Computed values

We ran r2SCAN+rVV10 on As<sub>2</sub>Ba<sub>4</sub>Te in I4<sub>1</sub>/amd, no. 141 and found that its energy above hull is 77 meV/atom, its cohesive energy is 4.00 eV/atom, its density is 4.59 g/cm³ and its formation energy with spin-orbit coupling is -1.493 eV/atom. We ran DFT (r2SCAN) on BaGaLa in P4/nmm, no. 129 and found that its mean Bader charge (Ba) is 1.02 e, its mean Bader charge (La) is 0.96 e and its mean Bader charge (Ga) is -1.99 e. When TiO<sub>2</sub>(100) [P4<sub>2</sub>/mnm] covered by rhombohedral RbPrSe<sub>2</sub>(10-14) is calculated with r2SCAN+rVV10, the work of separation is 0.674 J/m², the shortest distance across is 2.44 Å and the interface dipole is -1.16 eV. We ran DFT (r2SCAN) on As<sub>2</sub>FePdY in P3m1, no. 156 and found that its density is 6.86 g/cm³, its energy above competing phases is 97 meV/atom, its cohesive energy is 4.50 eV/atom and its states at Fermi level is 0.45 per eV per atom. We ran DFT (r2SCAN) on TaNb2Ga in P4/mmm and found that its colour CIELAB (L*) is 81, its colour CIELAB (a*) is 2, its colour CIELAB (b*) is 4 and its colour CIELAB (C*) is 5. We ran MACE-MPA-0 (machine-learned potential) on CdMgO<sub>2</sub> in R3m, no. 160 and found that its bulk modulus is 96 GPa. We ran DFT (r2SCAN) on AgAuF<sub>6</sub>Pd in P4<sub>2</sub>nm, no. 102 and found that its hole mass (in the ab plane) is 5.7 m_e and its hole mass (along c) is 21 m_e. We ran DFT (r2SCAN) on NdScTe<sub>2</sub> in R-3m, no. 166 and found that its width of the hyperbolic range of photon energy is 0.00 eV, its chroma C* is 28, its lightness L* is 48, its redness a* is 28, its yellowness b* is -3 and its least plasma energy over polarisations is 4.66 eV.